First-principles data

[r²SCAN+rVV10] Lu3RhO6 in P21/c: atomic volume = 12.0 Å³/atom
[r²SCAN] K4PbU3O12 in Im-3m: atomic volume = 16.6 Å³/atom
[r²SCAN+rVV10] F-43m BP(110) on F-43m YPtSb(110): interface separation energy = 1.85 J m⁻², shortest interatomic distance across the interface = 2.30 Å, potential step due to the interface dipole = 1.45 eV
[HSE06] Ba7Fe(BO3)6 in P-1, (001) surface, top layer BO, then BaO2, from the bulk band edges: CBM depth below vacuum = 5.36 eV
[r²SCAN] Ba3Au4Al4 in I-43m: partial DOS of Ba 5d states at EF per eV and Ba atom = 1.63, partial DOS of Au 5d states at EF per eV and Au atom = 0.14, partial DOS of Al 3p states at EF per eV and Al atom = 1.15
[r²SCAN] ZnGaAlS4 in I-4: effective mass of electrons in the (001) plane = 0.29 m_0, electron effective mass along [001] = 0.34 m_0
[r²SCAN] Cd3GaCr8AsS15 in Pm: largest atomic magnetic moment = 2.82 μB, saturation magnetization = 0.52 T, FM stabilisation energy against the most favourable competing order = 4.8 meV per magnetic atom
[r²SCAN+rVV10] P6/mmm LaZn5(0001) on F-43m SiGe(110) (remark: this method failed a lab check: work of separation): interface separation energy = 2.16 J m⁻²
[HSE06] Ga2SiSe in I-42d, native Si interstitial (Si_i) (remark: further charges may be stable): E(+1/+2) - E_VBM = 0.61 eV, E_CBM - E(+1/+2) = 1.15 eV, E(0/+1) - E_VBM = 0.79 eV, donor ionization energy (0/+1) = 0.97 eV, E(−2/0) - E_VBM = 1.35 eV, E_CBM - E(−2/0) = 0.41 eV
[r²SCAN+U] SrAlCr2O8 in Cm: saturation magnetization = 0.071 T, spin polarization at the Fermi level = 100 %
[r²SCAN] CdZn4Se4S in Imm2: energy above hull (E_hull) = 13 meV per atom, E_coh = 2.85 eV/atom, density = 5.17 g/cm3
[r²SCAN with HSE06 band edges] BiScO3 in R3c, Sn at the Bi position (Sn_Bi), Δμ at the growth limit of lowest defect ΔHf: formation energy (charge +1, Fermi level at VBM) = -0.81 eV, formation energy (charge 0, Fermi level at VBM) = 2.12 eV, formation energy (charge -1, Fermi level at VBM) = 4.17 eV
[r²SCAN] Ta5Sb in Cmmm (remark: elastically unstable): C44 = 121 GPa, C55 = 107 GPa, C66 = -8.0 GPa
[r²SCAN+rVV10] C7H2ClF3O2 in P21/c: energy above hull (E_hull) = 233 meV per atom, E_coh = 5.25 eV/atom, density = 2.05 g/cm3
[r²SCAN+U] La3MoO7 in Cmcm: Bader volume averaged over La sites = 18.4 Å3, Bader volume averaged over Mo sites = 9.9 Å3, Bader volume averaged over O sites = 14.4 Å3
[r²SCAN+rVV10] Pm-3m HoTl(100) on Fm-3m KF(100): shortest interatomic distance across the interface = 2.26 Å, potential step due to the interface dipole = 3.90 eV
[r²SCAN+rVV10] Ti2TaFe in P4/mmm, (110) surface, 12.6 Å slab: surface energy per unit area = 2.60 J m⁻²
[r²SCAN] Sr2Ag2Sn in C2/c: electric field gradient Vzz at Sr = 2.41 ×10²¹ V/m², asymmetry parameter of the electric field gradient at Sr = 0.53, magnitude of CQ(Sr) = 17.7 MHz, highest ν_NQR(Sr) = 2.89 MHz, electric field gradient Vzz at Ag = 16.8 ×10²¹ V/m², asymmetry parameter of the electric field gradient at Ag = 0.15
[r²SCAN+SOC] cubic perovskite BaTiO3, negative charge carriers (e⁻): Seebeck coefficient at 300 K and a carrier concentration of 1e+18 cm⁻³ = -619 uV/K, Seebeck coefficient at 300 K and a carrier concentration of 1e+19 cm⁻³ = -422 uV/K, Seebeck coefficient at 300 K and a carrier concentration of 1e+20 cm⁻³ = -234 uV/K, Seebeck coefficient at 300 K and a carrier concentration of 1e+21 cm⁻³ = -86 uV/K
[r²SCAN+rVV10] AgBiSn2Te4 in P2/m: NN Ag–Te separation = 3.01 Å, NN Sn–Te separation = 3.09 Å, NN Bi–Te separation = 3.12 Å
[BLYP] RbPbSbCl6 in P312, at p = 1.5 GPa: average electronic part of the relative permittivity = 3.457, long-wavelength index of refraction (isotropic average) = 1.859, birefringence (ne − no) = -0.158
[r²SCAN+rVV10] Cs4GeBr6 in R-3c: 5p orbital population per Cs atom (occupied states) = 6.0, Cs 5p-band center vs. VBM (occupied states) = -7.25 eV, 4s orbital population per Ge atom (occupied states) = 1.9, Ge 4s-band center vs. VBM (occupied states) = -5.90 eV, 4p orbital population per Ge atom (occupied states) = 1.6, 4p orbital population per Br atom (occupied states) = 5.6
[r²SCAN] WMnRh2 in P4/mmm: electric field gradient Vzz at W = -0.11 ×10²¹ V/m², asymmetry parameter of the electric field gradient at W = 0.00, electric field gradient Vzz at Mn = 0.75 ×10²¹ V/m², asymmetry parameter of the electric field gradient at Mn = 0.00, magnitude of CQ(Mn) = 6.02 MHz, highest ν_NQR(Mn) = 1.81 MHz
[HSE06] Cs2PbMnCl6 in Fm-3m: calculated min. direct gap = 4.10 eV, bandgap calculated with spin–orbit coupling (SOC) = 3.55 eV